{"formula": "Rb2Mn2(SO4)3", "sg": "P213", "xc": "HSE", "theoretical smallest direct gap [eV]": 6.24}
{"formula": "K3Ce3PuS8", "sg": "R-3m", "xc": "HSE", "theoretical smallest direct gap [eV]": 1.23}
{"formula": "Na3SbSe3", "sg": "P2_13", "xc": "r2SCAN+rVV10", "theoretical smallest direct gap [eV]": 2.39, "theoretical fundamental gap including spin–orbit effects [eV]": 2.23}
{"formula": "AlSiCN", "sg": "P3m1", "xc": "HSE", "theoretical smallest direct gap [eV]": 5.39}